Computed values

- SrMoMnP2 [I-4m2]: r2SCAN meta-GGA imaginary part of the interband dielectric function at 3 eV 8.8, imaginary part of the interband dielectric function at 5 eV 7.4
- ScN(100)/NaF(100): r2SCAN+rVV10 work per unit area to separate the interface into two free surfaces 1.35 J m-2, d_min (film–substrate) 2.36 angstrom, interface dipole 2.03 eV
- Cu₂SiSe₂S [Cmc2₁], hole transport: r2SCAN with spin–orbit coupling (remark: The undoped crystal's own electrons and holes change the coefficient by 10 μV/K or more up to 10¹⁸ per cm³ at 900 K, and the second set's often at heavier doping and lower temperature too. Those values hang on the gap, and on giving electrons and holes the same relaxation time. r2SCAN usually makes a gap too narrow. HSE06 gives these bands a gap of 1.87 eV) maximum power factor per unit relaxation time (PF/τ) at 300 K 7.1 ×10¹⁰ W/(m K² s), maximum power factor per unit relaxation time (PF/τ) at 600 K 22 ×10¹⁰ W/(m K² s), maximum power factor per unit relaxation time (PF/τ) at 900 K 39 ×10¹⁰ W/(m K² s)
- PbHg₃Te₄ [Amm2]: vdW-DF ΔHf -0.2 eV per atom
- La₂Cu₄SnGe₃ [P4̄m2]: r2SCAN meta-GGA Sn 5s electron count per atom (filled states) 1.4, occupied Sn 5s band center relative to the Fermi level -7.59 eV, Sn 5p electron count per atom (filled states) 2.8, occupied Sn 5p band center relative to the Fermi level -3.31 eV, Ge 4s electron count per atom (filled states) 1.5, occupied Ge 4s band center relative to the Fermi level -8.62 eV
- In3Ga5Se5S3 [P3m1], +0.75% biaxial strain in the (0001) plane: HSE06+D3(BJ) softest optical mode frequency at q = 0 (negative if unstable) 15.82 cm^-1
- K₄BeP₂ [R3̄m], evaluated at temperature T = 300 K: r2SCAN+rVV10 frequency below which phonons contribute 50% of κL 43 cm^-1, frequency below which phonons contribute 90% of κL 109 cm^-1
- Tb3WO6(BO3) [P63], W vacancy: DD-RSH-CAM (remark: further charges may be stable; 4f levels left out) (+4/+3) thermodynamic transition level above the valence band edge 0.48 eV, (+4/+3) thermodynamic transition level below the conduction band edge 5.71 eV, (+3/+1) thermodynamic transition level above the valence band edge 2.69 eV, (+3/+1) thermodynamic transition level below the conduction band edge 3.50 eV
- BaAsO₃ [P1]: r2SCAN meta-GGA highest polar LO phonon frequency 894 cm^-1
- Gd₃ScO [Pm3̄m], +2.4% isotropic strain within the (001) plane: DFT (PBEsol) (remark: not the ground state) softest optical mode frequency at q = 0 (negative if unstable) 95.43 cm^-1
- Ta₃S₅ [P1]: r2SCAN meta-GGA 24 component of the elastic stiffness tensor in Voigt notation 16.8 GPa, 25 component of the elastic stiffness tensor in Voigt notation -1.0 GPa, 26 component of the elastic stiffness tensor in Voigt notation -3.1 GPa, 34 component of the elastic stiffness tensor in Voigt notation 26.2 GPa, 35 component of the elastic stiffness tensor in Voigt notation 4.2 GPa, 36 component of the elastic stiffness tensor in Voigt notation -2.8 GPa
- FeRh6Ga5 [Cmmm]: r2SCAN meta-GGA (remark: metallic, and in good metals electrons carry most of the heat) Pugh's ductility index (B/G) 2.57, compressional wave velocity 5.57 km s⁻¹, transverse sound velocity 2.82 km s⁻¹, vm 3.16 km s⁻¹, T_Debye 396 K, minimum lattice thermal conductivity 1.1 W/(m K)